DFT results

At the r²SCAN level, tetragonal Ba2PtCu3Sb4 (P-4m2, tetragonal) shows an avg. Bader charge (Ba) of 1.28 e, an avg. Bader charge (Pt) of -0.95 e, an avg. Bader charge (Cu) of -0.10 e and an avg. Bader charge (Sb) of -0.33 e. According to r2SCAN+U+rVV10, rhombohedral Cs3Mn2I8 (R-3m, rhombohedral) has an avg. Bader charge (Cs) of 0.84 e, an avg. Bader charge (Mn) of 1.16 e and an avg. Bader charge (I) of -0.61 e.